First-principles data

- triclinic K₄LiPu₃O₁₂ (space group P1): r2SCAN+U formation energy per atom -2.45 eV atom⁻¹
- monoclinic Y₅Tc₂O₁₂ (space group C2/m): DFT-r2SCAN formation energy per atom -3.18 eV atom⁻¹
- monoclinic ordered GaTe₀.₂₅S₀.₇₅ (space group Cm): r2SCAN+D3(BJ) formation energy per atom -0.69 eV atom⁻¹
- orthorhombic HfTaAl₂ (space group Cmmm): rev-vdW-DF2 (remark: doubtful: it includes the strain energy of another functional's geometry) formation energy per atom -0.26 eV atom⁻¹
- trigonal Cs₂SO₃ (space group P3̄m1): DFT-r2SCAN formation energy per atom -1.84 eV atom⁻¹ [measured: Cs2SO3 (phase not stated): formation enthalpy = -1134.7 kJ/mol, or -1.9601 eV/atom (single crystal, 298 K)]
- monoclinic MgRh₂Ge₂ (space group P2₁/m): DFT-r2SCAN formation energy per atom -0.51 eV atom⁻¹
- ABW-type RbAlSiO₄: DFT-r2SCAN formation energy per atom -3.02 eV atom⁻¹
- monoclinic NiAu₄S₃ (space group Pm): r2SCAN+rVV10 formation energy per atom -0.15 eV atom⁻¹
- cubic Ba₂ZnTeO₆ (space group Fm3̄m): r2SCAN0 formation energy per atom -2.23 eV atom⁻¹
- orthorhombic Ti₂Ru₃Al (space group Cmmm): DFT-HSE06 formation energy per atom -1.01 eV atom⁻¹
- cubic Ho₃Ir₄Ge₁₃ (space group Pm3̄n): DFT-r2SCAN formation energy per atom -0.51 eV atom⁻¹
- monoclinic Al₅P₂AsBi₂ (space group C2): DFT-r2SCAN formation energy per atom -0.37 eV atom⁻¹
- tetragonal Rb₃Au₂I (space group I4/mmm): DFT-r2SCAN formation energy per atom -0.73 eV atom⁻¹
- monoclinic Fe₂Ru₂Ir₅ (space group C2/m): DFT-r2SCAN formation energy per atom -0.03 eV atom⁻¹
- tetragonal indium niobate (space group I4₁md): DFT-r2SCAN formation energy per atom -2.44 eV atom⁻¹
- HfMo2Si2C5 (space group R3m): DFT-r2SCAN formation energy per atom 0.15 eV atom⁻¹